DFT results

r2SCAN+rVV10 run on Ta2AlTe4 (space group No. 14) finished: density of states at the Fermi level with spin-orbit coupling = 0.41 per eV per atom
r2SCAN meta-GGA run on Zn3Rh4W (space group No. 123) finished: density of states at the Fermi level with spin-orbit coupling = 0.29 per eV per atom, cohesive energy including spin-orbit coupling = 4.54 eV per atom
r2SCAN meta-GGA run on Al6WGe (space group No. 200) finished: density of states at the Fermi level with spin-orbit coupling = 0.32 per eV per atom
r2SCAN+rVV10 run on Ba2SrIn2Bi4 (space group C2/m) finished: density of states at the Fermi level with spin-orbit coupling = 0.24 per eV per atom
r2SCAN meta-GGA run on PtCoHfMg (space group No. 216) finished: density of states at the Fermi level with spin-orbit coupling = 0.31 per eV per atom, cohesive energy including spin-orbit coupling = 5.06 eV per atom
r2SCAN meta-GGA run on GaPtV6 (space group No. 38) finished: density of states at the Fermi level with spin-orbit coupling = 0.81 per eV per atom
r2SCAN+U+rVV10 run on V3LiI8 (space group No. 166) finished: density of states at the Fermi level with spin-orbit coupling = 0.46 per eV per atom
r2SCAN meta-GGA run on Al2Pt2La (space group No. 139) finished: density of states at the Fermi level with spin-orbit coupling = 0.61 per eV per atom, cohesive energy including spin-orbit coupling = 5.46 eV per atom
r2SCAN meta-GGA run on SnZn3Na2As4 (space group No. 8) finished: density of states at the Fermi level with spin-orbit coupling = 0.007 per eV per atom
r2SCAN meta-GGA run on Ni6Y12Sb (space group No. 204) finished: density of states at the Fermi level with spin-orbit coupling = 0.91 per eV per atom
r2SCAN meta-GGA run on MoWV (space group No. 107) finished: density of states at the Fermi level with spin-orbit coupling = 0.39 per eV per atom
r2SCAN meta-GGA run on SnMnAgSe4 (space group No. 74) finished: density of states at the Fermi level with spin-orbit coupling = 0.32 per eV per atom
r2SCAN meta-GGA run on Hf2Ni3Zn2 (space group R-3m) finished: density of states at the Fermi level with spin-orbit coupling = 0.42 per eV per atom, cohesive energy including spin-orbit coupling = 4.47 eV per atom
r2SCAN meta-GGA run on Pu2MnNa3S6 (space group No. 12) finished: density of states at the Fermi level with spin-orbit coupling = 0.54 per eV per atom
r2SCAN meta-GGA run on GaIr2Y5 (space group No. 140) finished: density of states at the Fermi level with spin-orbit coupling = 0.81 per eV per atom
r2SCAN meta-GGA run on AuCo2Zr2 (space group No. 127) finished: density of states at the Fermi level with spin-orbit coupling = 0.62 per eV per atom
r2SCAN meta-GGA run on La2Mg4IrAg (space group Amm2) finished: density of states at the Fermi level with spin-orbit coupling = 0.50 per eV per atom
r2SCAN meta-GGA run on AuPrGe (space group No. 186) finished: density of states at the Fermi level with spin-orbit coupling = 0.28 per eV per atom
r2SCAN meta-GGA run on ZnIr2Zr2 (space group No. 71) finished: density of states at the Fermi level with spin-orbit coupling = 0.83 per eV per atom, cohesive energy including spin-orbit coupling = 5.88 eV per atom
r2SCAN meta-GGA run on Ba2ZnSn7 (space group P-4m2) finished: density of states at the Fermi level with spin-orbit coupling = 0.41 per eV per atom
r2SCAN meta-GGA run on Pt5W (space group No. 65) finished: density of states at the Fermi level with spin-orbit coupling = 0.82 per eV per atom, cohesive energy including spin-orbit coupling = 5.74 eV per atom
r2SCAN meta-GGA run on ZnIrCoFe (space group No. 216) finished: density of states at the Fermi level with spin-orbit coupling = 0.57 per eV per atom, cohesive energy including spin-orbit coupling = 4.44 eV per atom
r2SCAN meta-GGA run on PdNiLaSb2 (space group No. 129) finished: density of states at the Fermi level with spin-orbit coupling = 0.34 per eV per atom
r2SCAN+rVV10 run on RbNaPdSb2 (space group Cmcm) finished: density of states at the Fermi level with spin-orbit coupling = 0.21 per eV per atom
r2SCAN meta-GGA run on Ta3VRu2 (space group Cmmm) finished: density of states at the Fermi level with spin-orbit coupling = 0.45 per eV per atom, cohesive energy including spin-orbit coupling = 6.96 eV per atom
r2SCAN meta-GGA run on ZnAu2MgCa (space group No. 119) finished: density of states at the Fermi level with spin-orbit coupling = 0.41 per eV per atom
r2SCAN+rVV10 run on Ce3Tl3GeSe8 (space group No. 166) finished: density of states at the Fermi level with spin-orbit coupling = 0.94 per eV per atom
r2SCAN meta-GGA run on Ca5Zn2Sn (space group I4/mcm) finished: density of states at the Fermi level with spin-orbit coupling = 0.71 per eV per atom
r2SCAN meta-GGA run on Ga6Hf10N (space group No. 162) finished: density of states at the Fermi level with spin-orbit coupling = 0.77 per eV per atom
r2SCAN meta-GGA run on Al4Ir3NiLa2 (space group No. 115) finished: density of states at the Fermi level with spin-orbit coupling = 0.59 per eV per atom, cohesive energy including spin-orbit coupling = 5.42 eV per atom
r2SCAN meta-GGA run on ZrHfCe2N4 (space group No. 10) finished: density of states at the Fermi level with spin-orbit coupling = 0.51 per eV per atom
r2SCAN meta-GGA run on TaV3W4 (space group Pmmm) finished: density of states at the Fermi level with spin-orbit coupling = 0.80 per eV per atom, cohesive energy including spin-orbit coupling = 6.52 eV per atom